We ran band alignment in G0W0 (on r2SCAN's bands) on a (010) slab of orthorhombic Ba(BF4)F in Pmn2_1 and found that its surface ionisation energy by G0W0 at the most stable face is 13.21 eV and its surface electron affinity by G0W0 at the most stable face is 0.85 eV.